First-principles data

[rev-vdW-DF2] OPb [Pmn2_1] (remark: doubtful): unit cell volume = 76.29 Å³, number of formula units Z = 2
[PBEsol] AgAuNa6O2 [Fm-3m]: conventional cell volume = 764.7 Å³, number of formula units Z = 4